CdPtCl₆ (P-31c, #163); r²SCAN+rVV10; rms displacement at 298 K (Cd, c) 0.177 Å; rms displacement at 298 K (Cd, perpendicular to c) 0.133 Å; rms displacement at 298 K (Pt, c) 0.126 Å; rms displacement at 298 K (Pt, perpendicular to c) 0.121 Å; rms displacement at 298 K (Cl, c) 0.155 Å; rms displacement at 298 K (Cl, perpendicular to c) 0.154 Å
ordered Na₁.₅Li₀.₅PbO₃ (C2/m, #12); r2SCAN; rms displacement at 298 K (Pb, a) 0.065 Å; rms displacement at 298 K (Pb, b) 0.064 Å; rms displacement at 298 K (Pb, c) 0.075 Å; rms displacement at 298 K (O, a) 0.089 Å; rms displacement at 298 K (O, b) 0.090 Å; rms displacement at 298 K (O, c) 0.089 Å
Cs2Al2O(PO4)2 (P-1); r2SCAN; rms displacement at 298 K (Cs, a) 0.143 Å; rms displacement at 298 K (Cs, b) 0.159 Å; rms displacement at 298 K (Cs, c) 0.151 Å; rms displacement at 298 K (Al, a) 0.093 Å; rms displacement at 298 K (Al, b) 0.086 Å; rms displacement at 298 K (Al, c) 0.113 Å
lithium diphosphate (Li₄P₂O₇) (P-1, #2); r2SCAN; rms displacement at 298 K (Li, a) 0.108 Å; rms displacement at 298 K (Li, b) 0.128 Å; rms displacement at 298 K (Li, c) 0.107 Å; rms displacement at 298 K (P, a) 0.077 Å; rms displacement at 298 K (P, b) 0.081 Å; rms displacement at 298 K (P, c) 0.075 Å
PbCu3V2O8Cl2 (Ibam); r2SCAN; rms displacement at 298 K (V, a) 0.075 Å; rms displacement at 298 K (V, b) 0.077 Å; rms displacement at 298 K (V, c) 0.066 Å; rms displacement at 298 K (O, a) 0.096 Å; rms displacement at 298 K (O, b) 0.104 Å; rms displacement at 298 K (O, c) 0.093 Å
RbGd₂CuS₄ (Cmcm, #63); r2SCAN; rms displacement at 298 K (Rb, a) 0.110 Å; rms displacement at 298 K (Rb, b) 0.107 Å; rms displacement at 298 K (Rb, c) 0.140 Å; rms displacement at 298 K (Gd, a) 0.080 Å; rms displacement at 298 K (Gd, b) 0.088 Å; rms displacement at 298 K (Gd, c) 0.086 Å
CuRhAsO6 (P-31c); r2SCAN; rms displacement at 298 K (Cu, c) 0.080 Å; rms displacement at 298 K (Cu, perpendicular to c) 0.069 Å; rms displacement at 298 K (Rh, c) 0.065 Å; rms displacement at 298 K (Rh, perpendicular to c) 0.057 Å; rms displacement at 298 K (As, c) 0.069 Å; rms displacement at 298 K (As, perpendicular to c) 0.063 Å
AgZnPdF₆ (C2/c, #15); r2SCAN; rms displacement at 298 K (Pd, a) 0.101 Å; rms displacement at 298 K (Pd, b) 0.098 Å; rms displacement at 298 K (Pd, c) 0.123 Å; rms displacement at 298 K (F, a) 0.140 Å; rms displacement at 298 K (F, b) 0.136 Å; rms displacement at 298 K (F, c) 0.154 Å
lead sulfite (PbSO₃) (P2₁/m, #11); r2SCAN; rms displacement at 298 K (O, a) 0.118 Å; rms displacement at 298 K (O, b) 0.127 Å; rms displacement at 298 K (O, c) 0.137 Å
Ba₅Sb₂O₂ (P4/mmm, #123); r²SCAN+rVV10; rms displacement at 298 K (Ba, c) 0.136 Å; rms displacement at 298 K (Ba, perpendicular to c) 0.128 Å; rms displacement at 298 K (Sb, c) 0.117 Å; rms displacement at 298 K (Sb, perpendicular to c) 0.118 Å; rms displacement at 298 K (O, c) 0.105 Å; rms displacement at 298 K (O, perpendicular to c) 0.121 Å
nickel orthosilicate olivine; r²SCAN+U; rms displacement at 298 K (O, a) 0.073 Å; rms displacement at 298 K (O, b) 0.072 Å; rms displacement at 298 K (O, c) 0.067 Å
Li₁₆Ta₂ON₈ (R-3, #148); r2SCAN; rms displacement at 298 K (N, c) 0.077 Å; rms displacement at 298 K (N, perpendicular to c) 0.077 Å
La2OS2 (P21/c); r2SCAN; rms displacement at 298 K (La, a) 0.081 Å; rms displacement at 298 K (La, b) 0.081 Å; rms displacement at 298 K (La, c) 0.080 Å; rms displacement at 298 K (O, a) 0.089 Å; rms displacement at 298 K (O, b) 0.088 Å; rms displacement at 298 K (O, c) 0.092 Å
Mg3SiO4F2 (Pnma); r2SCAN; rms displacement at 298 K (O, a) 0.075 Å; rms displacement at 298 K (O, b) 0.074 Å; rms displacement at 298 K (O, c) 0.068 Å; rms displacement at 298 K (F, a) 0.081 Å; rms displacement at 298 K (F, b) 0.089 Å; rms displacement at 298 K (F, c) 0.087 Å
ordered CuBSe₁.₅S₀.₅ (C2, #5); r2SCAN; rms displacement at 298 K (Se, a) 0.076 Å; rms displacement at 298 K (Se, b) 0.071 Å; rms displacement at 298 K (Se, c) 0.072 Å; rms displacement at 298 K (S, a) 0.070 Å; rms displacement at 298 K (S, b) 0.074 Å; rms displacement at 298 K (S, c) 0.073 Å
Ba₆N₃HCl₂ (P-3m1, #164); r²SCAN+rVV10; rms displacement at 298 K (Ba, c) 0.107 Å; rms displacement at 298 K (Ba, perpendicular to c) 0.110 Å; rms displacement at 298 K (N, c) 0.154 Å; rms displacement at 298 K (N, perpendicular to c) 0.133 Å; rms displacement at 298 K (H, c) 0.178 Å; rms displacement at 298 K (H, perpendicular to c) 0.199 Å
AgInSnSe₄ (I-4, #82); r²SCAN+rVV10; rms displacement at 298 K (Se, c) 0.127 Å; rms displacement at 298 K (Se, perpendicular to c) 0.125 Å
V₅Ge₃ (P6₃/mcm, #193); r2SCAN; rms displacement at 298 K (V, c) 0.075 Å; rms displacement at 298 K (V, perpendicular to c) 0.070 Å; rms displacement at 298 K (Ge, c) 0.071 Å; rms displacement at 298 K (Ge, perpendicular to c) 0.064 Å
Na3BaSr2Sb3 (Amm2); r²SCAN+rVV10; rms displacement at 298 K (Na, a) 0.132 Å; rms displacement at 298 K (Na, b) 0.136 Å; rms displacement at 298 K (Na, c) 0.137 Å; rms displacement at 298 K (Ba, a) 0.106 Å; rms displacement at 298 K (Ba, b) 0.105 Å; rms displacement at 298 K (Ba, c) 0.124 Å
PtCrSnO₆ (P4₂nm, #102); r2SCAN; rms displacement at 298 K (Pt, c) 0.043 Å; rms displacement at 298 K (Pt, perpendicular to c) 0.047 Å; rms displacement at 298 K (Cr, c) 0.049 Å; rms displacement at 298 K (Cr, perpendicular to c) 0.056 Å; rms displacement at 298 K (Sn, c) 0.048 Å; rms displacement at 298 K (Sn, perpendicular to c) 0.057 Å
MgFeSiO₄ olivine; r²SCAN+U; rms displacement at 298 K (Si, a) 0.067 Å; rms displacement at 298 K (Si, b) 0.065 Å; rms displacement at 298 K (Si, c) 0.055 Å; rms displacement at 298 K (O, a) 0.081 Å; rms displacement at 298 K (O, b) 0.077 Å; rms displacement at 298 K (O, c) 0.071 Å
Li₃(TeO₃)(OH) (P2₁/m, #11); r²SCAN+rVV10; rms displacement at 298 K (Te, a) 0.094 Å; rms displacement at 298 K (Te, b) 0.095 Å; rms displacement at 298 K (Te, c) 0.098 Å; rms displacement at 298 K (O, a) 0.102 Å; rms displacement at 298 K (O, b) 0.102 Å; rms displacement at 298 K (O, c) 0.129 Å